DFT results

## ordered Sr0.25Ca0.75O (Pm-3m), K-on-Sr substitution (K(Sr)), 1 in 4
MGGAC results
cell spin magnetic moment: 1.007 μ_B
largest single-site spin moment (m_max): 0.127 μ_B